Crystal  Symmetry  Functional  Result
ordered Hg0.5Zn0.5S2C2N2  I-4  r²SCAN  cell volume V 568.7 Å³; number of atoms in the cell 28
Al3Cs2F12Na  R-3m  r2SCAN+rVV10  cell volume V (hexagonal axes) 764.6 Å³; number of formula units Z 3
CuCdAlTe3  C2221  HSEsol  cell volume V (24 atoms) 696.2 Å³
indium oxybromide (InOBr)  Pmmn  PET-OMat-S+D3(BJ) (machine-learned potential)  cell volume V 130.0 Å³; number of atoms in the cell 6
CsKS  R-3m  PET-OMAD-S (machine-learned potential)  cell volume V (hexagonal axes, 18 atoms) 682.3 Å³; volume per atom 37.91 Å³
InBPAs  P3m1  PET-OMat-S (machine-learned potential)  cell volume V 79.21 Å³; number of atoms in the cell 4; volume per atom 19.80 Å³
AgCoO4Ti  Pnma  PBE+U  cell volume V 340.5 Å³; number of formula units Z 4; volume per atom 12.16 Å³
Ge2S3Sn  P2_1/m  GGA-PBEsol  cell volume V (12 atoms) 263.0 Å³
AlTa5  Cmmm  HSE  cell volume V 212.4 Å³; number of atoms in the cell 12
CoH6LiNa2  Fm-3m  SevenNet-l3i5 (machine-learned potential)  cell volume V 350.2 Å³; number of atoms in the cell 40
Lu2RuIn  P4/mmm  r²SCAN  cell volume V 86.16 Å³; number of formula units Z 1; volume per atom 21.54 Å³
Ag9AuIn2  P4/mmm  MACE-MPA-0 (machine-learned potential)  cell volume V (Z = 1) 223.8 Å³
FGdO5Th2  P-3m1  r²SCAN  cell volume V 259.4 Å³; number of formula units Z 2; volume per atom 14.41 Å³
Ge3NiPt2Zr3  P3m1  r²SCAN  cell volume V (Z = 1) 168.1 Å³
I2Sb2V  P-3m1  r2SCAN+rVV10  cell volume V (Z = 1) 169.7 Å³
Ba2Ge4Pt2SbSn  Amm2  HSE  cell volume V 467.7 Å³; number of formula units Z 2
LuN2Zr  R-3m  r²SCAN  cell volume V (hexagonal axes) 150.5 Å³; number of atoms in the cell 12; volume per atom 12.54 Å³
BaF6Ra2  P-3m1  r²SCAN  cell volume V 190.0 Å³; number of atoms in the cell 9; volume per atom 21.11 Å³
Pd9In2Sn  P-3m1  WC  cell volume V (12 atoms) 190.5 Å³
PdPtSb2Sr2  Pc  MACE-MPA-0 (machine-learned potential)  cell volume V 331.5 Å³; number of atoms in the cell 12
As5Ga4In  R3m  MACE-MPA-0 (machine-learned potential)  cell volume V (hexagonal axes) 745.9 Å³; number of formula units Z 3
Hf3Ir3Mo2  P6_3/mcm  GGA-PBE  cell volume V 283.2 Å³; number of atoms in the cell 16
Ba4PbP  P4/mmm  r²SCAN  cell volume V (6 atoms) 262.0 Å³
AlB2-type VB2  P6/mmm  DFT-LDA  cell volume V (Z = 1) 22.47 Å³